compound; space group; method; result
tetragonal NiAc2O4; I4/mmm; r2SCAN+U; "electron effective mass in the ab plane 0.44 m_0; electron effective mass along c 0.72 m_0"
rhombohedral NpY3Cs4Se8; R-3m; r2SCAN+rVV10; "EFG tensor eigenvalue Vzz for Y 1.59 ×10²¹ V/m²; Y quadrupolar asymmetry parameter ηQ 0.17"